Calculated properties

According to r²SCAN, Zn3ScGaO6 [R3m] (remark: signs depend on the cell's orientation) has an electro-optic tensor element r51 of -0.46 pm/V, an electro-optic tensor element r13 of -0.45 pm/V, an electro-optic tensor element r33 of -0.22 pm/V and an electro-optic tensor element r22 of -0.20 pm/V.
At the r²SCAN level, La2Si2O7 (lanthanum disilicate) [P1] (remark: signs depend on the cell's orientation) shows an electro-optic tensor element r42 of -0.15 pm/V, an electro-optic tensor element r43 of -0.05 pm/V, an electro-optic tensor element r52 of -0.04 pm/V, an electro-optic tensor element r41 of -0.03 pm/V, an electro-optic tensor element r23 of 0.02 pm/V and an electro-optic tensor element r13 of 0.00 pm/V.
According to r²SCAN, GeRuSe [Pmn21] (remark: signs depend on the cell's orientation) has an electro-optic tensor element r33 of 3.81 pm/V, an electro-optic tensor element r51 of 2.40 pm/V, an electro-optic tensor element r13 of 1.75 pm/V, an electro-optic tensor element r42 of 0.44 pm/V and an electro-optic tensor element r23 of 0.39 pm/V.
At the r²SCAN level, BiCa4PO [I4mm] (remark: signs depend on the cell's orientation) shows an electro-optic tensor element r13 of 1.64 pm/V, an electro-optic tensor element r33 of -0.53 pm/V and an electro-optic tensor element r51 of 0.18 pm/V.
According to r²SCAN, half-Heusler GaPtTa (remark: signs depend on the cell's orientation) has an electro-optic tensor element r41 of -1.79 pm/V.
At the r²SCAN and r²SCAN+rVV10 level, Ba5OS4 [I4] (remark: signs depend on the cell's orientation) shows an electro-optic tensor element r51 of 3.73 pm/V, an electro-optic tensor element r33 of -1.99 pm/V, an electro-optic tensor element r13 of 0.84 pm/V and an electro-optic tensor element r41 of -0.11 pm/V.
At the r²SCAN level, MgCd3O4 [P-43m] (remark: signs depend on the cell's orientation) shows an electro-optic tensor element r41 of 4.64 pm/V.
At the r²SCAN and r²SCAN+rVV10 level, Au2CaF12 [C2] (remark: signs depend on the cell's orientation) shows an electro-optic tensor element r63 of -0.22 pm/V and an electro-optic tensor element r41 of 0.17 pm/V.
At the r²SCAN level, MgAg2SiS4 [I-42m] (remark: signs depend on the cell's orientation) shows an electro-optic tensor element r41 of 1.59 pm/V and an electro-optic tensor element r63 of 0.76 pm/V.
At the r²SCAN level, ordered Mg0.125Zn0.875O [Cm] (remark: signs depend on the cell's orientation) shows an electro-optic tensor element r11 of 3.61 pm/V, an electro-optic tensor element r21 of -1.81 pm/V, an electro-optic tensor element r31 of -1.78 pm/V, an electro-optic tensor element r62 of -1.49 pm/V, an electro-optic tensor element r53 of -1.48 pm/V and an electro-optic tensor element r42 of -0.11 pm/V.
According to r²SCAN, Ag2Sr2SeSF2 [P4mm] (remark: signs depend on the cell's orientation) has an electro-optic tensor element r33 of 0.35 pm/V, an electro-optic tensor element r13 of -0.22 pm/V and an electro-optic tensor element r51 of -0.08 pm/V.
According to r²SCAN and r²SCAN+rVV10, Ca4Al2(CO3)(OH)12·5H2O [P1] (remark: signs depend on the cell's orientation) has an electro-optic tensor element r23 of 0.08 pm/V, an electro-optic tensor element r31 of 0.08 pm/V, an electro-optic tensor element r62 of 0.07 pm/V, an electro-optic tensor element r51 of -0.06 pm/V, an electro-optic tensor element r21 of -0.04 pm/V and an electro-optic tensor element r41 of -0.03 pm/V.
At the r²SCAN and r²SCAN+rVV10 level, HgBeTe2 [Cm] (remark: signs depend on the cell's orientation) shows an electro-optic tensor element r42 of 8.82 pm/V, an electro-optic tensor element r11 of -7.10 pm/V, an electro-optic tensor element r31 of 4.28 pm/V, an electro-optic tensor element r62 of 3.93 pm/V, an electro-optic tensor element r23 of 3.66 pm/V and an electro-optic tensor element r21 of 3.39 pm/V.
At the r²SCAN level, Zr3GeO8 [I-42m] (remark: signs depend on the cell's orientation) shows an electro-optic tensor element r41 of -2.63 pm/V and an electro-optic tensor element r63 of -1.54 pm/V.
At the r²SCAN level, BaAg2GeS4 [I-42m] (remark: signs depend on the cell's orientation) shows an electro-optic tensor element r41 of 2.74 pm/V and an electro-optic tensor element r63 of 2.25 pm/V.
According to r²SCAN and r²SCAN+rVV10, NbTlOBr4 [C2] (remark: signs depend on the cell's orientation) has an electro-optic tensor element r41 of -1.78 pm/V and an electro-optic tensor element r52 of -0.05 pm/V.
According to r²SCAN, Al4CdP4Se [R3m] (remark: signs depend on the cell's orientation) has an electro-optic tensor element r33 of -1.44 pm/V, an electro-optic tensor element r22 of 0.98 pm/V, an electro-optic tensor element r51 of 0.79 pm/V and an electro-optic tensor element r13 of 0.63 pm/V.
According to r²SCAN and r²SCAN+rVV10, Ag2AsPSe4 [P1] (remark: signs depend on the cell's orientation) has an electro-optic tensor element r23 of -0.99 pm/V, an electro-optic tensor element r21 of 0.56 pm/V, an electro-optic tensor element r62 of -0.47 pm/V, an electro-optic tensor element r13 of 0.38 pm/V, an electro-optic tensor element r12 of -0.28 pm/V and an electro-optic tensor element r42 of 0.13 pm/V.
According to r²SCAN, Na3SbO3 [I-43m] (remark: signs depend on the cell's orientation) has an electro-optic tensor element r41 of 0.40 pm/V.
At the r²SCAN level, wurtzite-stannite Cu2CdGeS4 [Pmn21] (remark: signs depend on the cell's orientation) shows an electro-optic tensor element r33 of -2.95 pm/V, an electro-optic tensor element r23 of 2.16 pm/V, an electro-optic tensor element r42 of 1.55 pm/V, an electro-optic tensor element r51 of 0.86 pm/V and an electro-optic tensor element r13 of 0.62 pm/V.
At the r²SCAN level, Ta3Bi7O18 [P1] (remark: signs depend on the cell's orientation) shows an electro-optic tensor element r13 of -0.51 pm/V, an electro-optic tensor element r53 of -0.51 pm/V, an electro-optic tensor element r52 of 0.45 pm/V, an electro-optic tensor element r21 of -0.20 pm/V, an electro-optic tensor element r51 of 0.12 pm/V and an electro-optic tensor element r32 of -0.08 pm/V.
At the r²SCAN level, WNa5O4N [Cmc21] (remark: signs depend on the cell's orientation) shows an electro-optic tensor element r33 of -1.63 pm/V, an electro-optic tensor element r23 of 1.04 pm/V, an electro-optic tensor element r42 of 0.51 pm/V, an electro-optic tensor element r51 of -0.46 pm/V and an electro-optic tensor element r13 of 0.10 pm/V.
At the r²SCAN level, Bi2SiO5 [Cmc21] (remark: signs depend on the cell's orientation) shows an electro-optic tensor element r23 of 8.55 pm/V, an electro-optic tensor element r33 of 7.63 pm/V, an electro-optic tensor element r42 of 6.89 pm/V, an electro-optic tensor element r13 of 2.03 pm/V and an electro-optic tensor element r51 of 0.27 pm/V.
At the r²SCAN level, Rb2Sr2C3O9 [I213] (remark: signs depend on the cell's orientation) shows an electro-optic tensor element r41 of -0.33 pm/V.